Computed values

Calculations on the (001) surface of Eu3Bi2S4F4 in I4/mmm (ending in BiS over S) with r2SCAN+rVV10 yield a work function of 3.1 eV.